DFT results

SnSiTe3 [P-31m]; r²SCAN+rVV10; cell volume (Z = 2): 314.8 Å³
BaMgF4 [Cmcm]; DFT-r2SCAN; unit-cell volume (24 atoms): 340.8 Å³